DFT results

[DFT (r2SCAN)] BiCuO2 in Immm: ΔEf = -0.9 eV/atom
[r2SCAN+U+rVV10] Tl6CoCl8 in R-3m: electron DOS effective mass = 12 m₀, Nc at 300 K = 1e+21 cm⁻³, splitting between the lowest CB and the next like-spin CB = 0.02 eV, energy offset to the CBM of the other spin channel = 0.11 eV, mh* = 0.75 m₀, mh* (DOS) = 0.73 m₀
[DFT (r2SCAN)] rhombohedral BiAlO3 in R3c, +1% biaxial strain in the (10-10) plane: electron effective mass m* = 0.37 m₀
[hybrid DFT (HSE06)] Ag2HfS2Se in C2/m: a-axis length = 19.59 angstrom, b-axis length = 3.848 angstrom, unit-cell edge length c = 7.373 angstrom, calculated density = 6.422 g/cm³, nearest-neighbor distance averaged over all atoms = 2.474 angstrom, β angle of the conventional unit cell = 90.82 °